crystal, space group, theory, layer net moment [μB per formula unit], layer thickness between outermost nuclei [Å], layer spacing in the crystal [Å], shortest contact between layers [Å]
FeCrTe4, P2/m, r2SCAN+rVV10, 4.9, 3.22, 5.87, 3.67
Br2FRu, Immm, r2SCAN+rVV10, 1, 3.39, 5.93, 3.72